First-principles data

## La₅NaSi₁₂O₂N₂₀ (P4, #75)
r2SCAN+U, at the ground state's structure results
estimated depth of the Ce³⁺ 5d level below the conduction band edge: 0.83 eV

## Ba4Lu2ScHO7I2 (I4mm)
PBEsol, at the ground state's structure results
estimated depth of the Ce³⁺ 5d level below the conduction band edge: 0.74 eV

## Al₆Sr₄O₁₃ (I4̄3m, #217)
r2SCAN+U, at the ground state's structure results
estimated depth of the Ce³⁺ 5d level below the conduction band edge: -0.23 eV